First-principles data

Task: estimate the r²SCAN+rVV10 result for Al5As3S3 in Pmc21, no. 26.
Answer: cell volume (Z = 2) 499.6 Å³

Q: What does AM05 give for W2AlGaS8 in Cm, no. 8?
A: The cell volume (24 atoms) is 434.8 Å³.

Task: estimate the r²SCAN result for CaZn4Al in Cmmm, no. 65.
Answer: cell volume 208.4 Å³ and number of formula units Z 2

Q: What does CHGNet 0.3.0 (machine-learned potential) give for A15 Mo3Sn in Pm-3n, no. 223?
A: The cell volume (Z = 2) is 135.3 Å³.

Q: What does PET-OMAD-S (machine-learned potential) give for NbRu3Ge2 in P4/mmm, no. 123?
A: The cell volume is 84.37 Å³ and the number of atoms in the cell is 6.

Q: What does LDA give for ZnSnO3 in R32, no. 155?
A: The cell volume (hexagonal axes) is 335.6 Å³ and the number of formula units Z is 6.

Q: What does r²SCAN give for Y7PdS5 in Cmcm?
A: The cell volume is 1175 Å³, the number of formula units Z is 4 and the volume per atom is 22.60 Å³.

Q: What does r²SCAN give for Rb3U4O12 in Im-3m?
A: The cell volume (38 atoms) is 630.0 Å³.

Q: What does r²SCAN+rVV10 give for (NH4)2CuBr4·2H2O in P42/mnm?
A: The cell volume (Z = 2) is 505.7 Å³.

Q: What does EAM (force field) give for Ti2Pt3Cu3 in R32, no. 155?
A: The cell volume (hexagonal axes) is 337.2 Å³ and the number of atoms in the cell is 24.

Task: estimate the r²SCAN result for Ni3Se2S in Cmcm.
Answer: cell volume 370.8 Å³ and number of atoms in the cell 24

Q: What does PBE give for Pd2GeSi in P21/m, no. 11?
A: The cell volume (8 atoms) is 126.9 Å³.